First-principles data

crystal	space group	method	result
SnPtS4	C2/m	PBE+D3(BJ)	cell volume V (24 atoms) 481.8 Å³; volume per atom 20.08 Å³
YPd6In	P4/mmm	r2SCAN	cell volume V 132.8 Å³; number of formula units Z 1
MgB2C2	Pnnm	r2SCAN	cell volume V 91.97 Å³; number of atoms in the cell 10
CoPdAs	Pnma	PBE	cell volume V 166.2 Å³; number of formula units Z 4; volume per atom 13.85 Å³
AgWO3	Pm-3m	optB86b-vdW	cell volume V (5 atoms) 60.04 Å³
hafnium carbonate	P-1	r2SCAN+rVV10	cell volume V (Z = 2) 195.8 Å³
CaLaSe2	P4/mmm	MACE-MPA-0 (machine-learned potential)	cell volume V 109.9 Å³; number of formula units Z 1
CuPt-type In0.5Ga0.5P	-	PBEsol	cell volume V (hexagonal axes, 12 atoms) 272.4 Å³
IrNiO4	P2/c	PET-OMat-S (machine-learned potential)	cell volume V (Z = 2) 128.5 Å³
Ag2GeS3	Cmc2_1	r2SCAN+D4	cell volume V (Z = 4) 528.5 Å³
CuBiOTe	P4/nmm	PET-MAD-S 1.6 (machine-learned potential)	cell volume V 157.1 Å³; number of formula units Z 2
Sc5Si3	P6_3/mcm	r2SCAN	cell volume V 314.2 Å³; number of formula units Z 2
KAgF3	Pm-3m	r2SCAN	cell volume V 80.45 Å³; number of atoms in the cell 5; volume per atom 16.09 Å³
Ag2InAlSe4	I-4	HSEsol	cell volume V 408.6 Å³; number of formula units Z 2
tin dioxide	Fd-3m	PET-OMAD-S+D3(BJ) (machine-learned potential)	cell volume V 684.9 Å³; number of atoms in the cell 24
ordered Si0.5Ge0.125Sn0.375	P2	HSE12s	cell volume V 203.1 Å³; number of atoms in the cell 8; volume per atom 25.39 Å³